{"formula": "Y6Al3O", "sg": "Cmc21", "xc": "r²SCAN", "remark": "metallic, and in good metals electrons carry most of the heat", "B/G ratio": 2.05, "longitudinal wave speed cL [km s⁻¹]": 4.87, "transverse wave speed cT [km s⁻¹]": 2.64, "vm [km s⁻¹]": 2.95, "characteristic Debye temperature Θ [K]": 298, "κph,min [W/(m·K)]": 0.65}
{"formula": "pyrite-type GeN2", "sg": "Pa-3", "case": "+1% biaxial strain in the (001) plane, other dimensions held", "xc": "PET-OMAD-S (machine-learned potential)", "energy difference ΔE with respect to the unstrained lattice [meV atom⁻¹]": 3.152, "average in-plane stress (σxx + σyy)/2 (tensile > 0) [GPa]": 5.893}
{"formula": "BaAg2SiTe3Se", "sg": "P1", "case": "conduction electrons", "xc": "r2SCAN + spin-orbit coupling", "remark": "The undoped crystal's own electrons and holes change the coefficient by 10 μV/K or more up to 10¹⁸ per cm³ at 300 K, up to 10¹⁹ at 600 K and up to 10¹⁹ at 900 K, and the second set's often at heavier doping and lower temperature too. Those values, of which some even have their sign reversed, hang on the gap, and on giving electrons and holes the same relaxation time. r2SCAN usually makes a gap too narrow. HSE06 gives these bands a gap of 0.55 eV", "S (300 K, doping 1e+18 cm⁻³) [uV/K]": -379, "S (300 K, doping 1e+19 cm⁻³) [uV/K]": -200, "S (300 K, doping 1e+20 cm⁻³) [uV/K]": -59}
{"formula": "CuAg2", "sg": "I4/mmm", "xc": "r²SCAN", "cell volume per atom [A^3/atom]": 15.3}
{"formula": "O3-type potassium chromite", "xc": "r2SCAN + spin-orbit coupling", "anisotropy constant K [MJ/m³]": 0.18, "anisotropy energy E_ani [meV per magnetic atom]": 0.053}
{"formula": "ScMgRhIn3", "sg": "Pmma", "xc": "r²SCAN", "density of states at the Fermi energy [per eV per atom]": 0.28}
{"formula": "MgIrCuSn", "sg": "F-43m", "xc": "r²SCAN", "reflectivity (450 nm) [%]": 50, "reflectivity (550 nm) [%]": 38, "reflectivity (633 nm) [%]": 35, "reflectivity (650 nm) [%]": 38}
{"formula": "Sr2TiO4(001) (I4/mmm) covered by ErAuSn(110) (F-43m)", "xc": "r2SCAN+rVV10 with HSE06 band edges", "remark": "4f levels left out", "hole barrier from ErAuSn into Sr2TiO4 [eV]": 3.78, "electron barrier from Sr2TiO4 into ErAuSn [eV]": 0.27}
{"formula": "theta-aluminium oxide", "case": "Ga–Ga defect pair (GaAl–GaAl)", "xc": "HSE06", "remark": "some electrons of Ga_Al–Ga_Al(-2) may be the host's own; the host may rearrange around Ga_Al–Ga_Al(-2)", "metastable (-/2-) CTL above the VBM [eV]": 6.46, "metastable (-/2-) CTL below the CBM [eV]": 0.11}
{"formula": "Heusler Co2NbAl", "xc": "the RPA on formation and cohesion (on r2SCAN's orbitals)", "RPA cohesive energy [eV atom⁻¹]": 5.01}
{"formula": "Ba2NdAlO5", "sg": "P21", "xc": "r²SCAN", "remark": "signs depend on the cell's orientation", "second-harmonic generation coefficient d22 [pm/V]": -2.40, "second-harmonic generation coefficient d16 [pm/V]": 1.30, "second-harmonic generation coefficient d23 [pm/V]": 1.08, "second-harmonic generation coefficient d14 [pm/V]": 0.39}
{"formula": "TlCdFeF6", "sg": "P-31c", "xc": "HSE06", "size of the largest magnetic moment inside any iron atomic sphere [Bohr magnetons]": 4.13}